Calculated properties

According to DFT-PBE, W (space group Pm-3n) has a unit cell volume (8 atoms) of 131.0 Å³.
At the rev-vdW-DF2 level, LaRhGe3 (space group I4mm) shows a volume of the unit cell (Z = 2) of 206.0 Å³.